Calculated properties

When Hf₂WN (Immm) is calculated with DFT (PBEsol), the unit cell volume (Z = 2) is 125.4 Å³.
We ran BEEF-vdW on ZrCoNiIn (F4̄3m) (remark: doubtful) and found that its unit cell volume (16 atoms) is 254.5 Å³.
When K3Hg2Sc3O8 (P-1) is calculated with r2SCAN meta-GGA, the unit cell volume is 242.1 Å³ and the number of atoms in the cell is 16.
We ran DFT (PBEsol) on BeHF (I212121) and found that its unit cell volume is 126.4 Å³ and its number of atoms in the cell is 12.
We ran r2SCAN meta-GGA on Ni₂Pt₇ (Fmmm) (remark: doubtful) and found that its unit cell volume (Z = 4) is 519.3 Å³.
We ran r2SCAN meta-GGA on Ag2HgS2 (P21/c) and found that its unit cell volume (10 atoms) is 239.4 Å³.
When 10H-SiC (P3m1) is calculated with PET-OMAD-S (machine-learned potential), the unit cell volume is 207.0 Å³ and the number of atoms in the cell is 20.
When Ge3C (P3m1) is calculated with GFN1-xTB (tight binding), the unit cell volume is 74.22 Å³, the number of atoms in the cell is 4 and the volume per atom is 18.56 Å³.
We ran PET-OMat-S (machine-learned potential) on beta-Y2Si2O7 (C2/m) and found that its unit cell volume (22 atoms) is 293.1 Å³.
When Ca₆Cu₁₆Al₇ (Fm3̄m) is calculated with r2SCAN meta-GGA, the unit cell volume (116 atoms) is 1886 Å³ and the volume per atom is 16.26 Å³.
When Ru₂CoPt₄Ag (P4/mmm) is calculated with PET-OMat-S (machine-learned potential), the unit cell volume is 118.5 Å³ and the number of atoms in the cell is 8.
We ran r2SCAN meta-GGA on VRe (Imma) and found that its unit cell volume (Z = 4) is 110.6 Å³.
When Ra₃Sc₂IrO₉ (P3̄m1) is calculated with r2SCAN meta-GGA, the unit cell volume (30 atoms) is 450.3 Å³ and the volume per atom is 15.01 Å³.
When TaCoNiAl₅ (Pmm2) is calculated with HSE06 hybrid DFT, the unit cell volume is 110.6 Å³, the number of atoms in the cell is 8 and the volume per atom is 13.83 Å³.
When rock-salt TiN (Fm3̄m) is calculated with DFT (PBEsol), the unit cell volume (Z = 4) is 74.32 Å³.
We ran r2SCAN meta-GGA on ScIn2Te3 (P-3m1) and found that its unit cell volume is 183.8 Å³ and its number of atoms in the cell is 6.